Computed values

HSE gives K2AuP in Cmcm a theoretical band gap of 1.5 eV.
r2SCAN+U gives SrNiCr₂O₈ in R3̄, rhombohedral a quadrupole coupling size (Ni) of 0.270 MHz, a highest NQR line (Ni) of 0.135 MHz, a field gradient Vzz (Cr) of 2.67 ×10²¹ V/m², a field gradient's asymmetry (Cr) of 0.00, a quadrupole coupling size (Cr) of 9.69 MHz and a highest NQR line (Cr) of 4.85 MHz.